Compound	Symmetry	Theory	Average electron effective mass [m_e]
K5AsS4F2	Amm2, orthorhombic	r²SCAN+rVV10	1.10
LiThNS	R-3m, rhombohedral	DFT (r2SCAN)	0.72